LaCu$_{3}$Au$_{2}$ (P6/mmm); r²SCAN; bulk modulus 116 GPa
gold(100) contact on YNiBi(100); r2SCAN+rVV10 with HSE06 band edges (remark: this method failed a lab check: a barrier's change between two metals on one substrate); E$_{c}$ − E$_{F}$ at the interface 0.22 eV; E$_{F}$ − E$_{v}$ at the interface 0.00 eV
Ni2TbP2 (I4/mmm); r²SCAN; bare Drude plasma energy 4.35 eV; minimum principal-axis bare plasma energy ħω_p,min 4.12 eV; lowest plasmon excitation energy 18.65 eV; solar absorptance α$_{s}$ (opaque) 48 %; light transmittance τ$_{v}$ of a 10 nm layer 33 %; hyperbolic bandwidth 0.00 eV
β-CsBiS$_{2}$, at a temperature of 300 K; r2SCAN+rVV10; percentage ratio of third-order to harmonic forces under classical thermal sampling 22; percent 4-phonon contribution to τ⁻¹ of heat-carrying phonons 17; percentage contribution of tunneling to thermal conductivity 33